DFT results

Crystal	Symmetry	System	Functional	Remark	Result
rock-salt PbTe	Fm-3m	interstitial Pb	r2SCAN+rVV10 with HSE06 band edges	further charges may be stable	transition level (0/2+) above E_v 0.99 eV; transition level (0/2+) below E_c 0.16 eV
ZrSiO4	I41/amd	Nb on Zr's site	HSE06 hybrid DFT	-	donor level (0/+) above E_v 3.60 eV; donor ionization energy (0/+) 2.84 eV
cesium bismuth bromide	#164	Se substitutional on Br (Se(Br)), 3e Wyckoff site, (x, y, z) = (0.5, 0, 0)	r2SCAN+rVV10 with HSE06 band edges	-	donor level (0/+) above E_v 0.75 eV; donor ionization energy (0/+) 2.39 eV; acceptor ionization energy (-/0) 0.95 eV; acceptor level (-/0) below E_c 2.18 eV
ordered Ba0.25Sr0.75O	#65	La substitutional on Sr (La(Sr)), Wyckoff site 2b, x = 0.5, y = 0, z = 0	HSE06 hybrid DFT	-	donor level (0/+) above E_v 4.16 eV; donor ionization energy (0/+) 0.01 eV
MgSiAsP	#24	Fe substitutional on Mg (Fe(Mg))	r2SCAN with HSE06 band edges	-	donor level (0/+) above E_v 0.45 eV; donor ionization energy (0/+) 1.44 eV; acceptor ionization energy (-/0) 1.67 eV; acceptor level (-/0) below E_c 0.22 eV
ordered CaSe0.2S0.8	#12	Se vacancy defect (Vac(Se))	DD-RSH-CAM	further charges may be stable	double donor level (+/2+) above E_v 2.03 eV; double donor level (+/2+) below E_c 1.97 eV; donor level (0/+) above E_v 3.07 eV; donor ionization energy (0/+) 0.93 eV
Sc3GaO6	R-3	Ni on Sc's site	r2SCAN with HSE06 band edges	-	triple donor level (2+/3+) above E_v 0.13 eV; triple donor level (2+/3+) below E_c 6.13 eV; double donor level (+/2+) above E_v 0.41 eV; double donor level (+/2+) below E_c 5.85 eV; donor level (0/+) above E_v 1.50 eV; donor ionization energy (0/+) 4.76 eV
hexagonal lanthana	-	Y-Ge pair (Y(La)–Ge(La))	PBE0	Ge_La–Y_La(-1) has rearranged away from the named sites; the host may rearrange around Ge_La–Y_La(-1)	transition level (-/+) above E_v 3.81 eV